C35H24N2O14Rh2 (P-1); r2SCAN+rVV10; bulk modulus B 13 GPa
monoclinic K<sub>4</sub>NiPdS<sub>4</sub> (C2/m, no. 12); MACE-MPA-0 (machine-learned potential); Hill shear modulus 17.25 GPa; polycrystalline Young's modulus (Hill) 44.24 GPa; isotropic Poisson ratio (VRH) 0.282; polycrystalline longitudinal elastic wave velocity v<sub>l</sub> 4.296 km/s; isotropic aggregate V<sub>S</sub> 2.365 km/s; Θ<sub>D</sub> (elastic) 271.2 K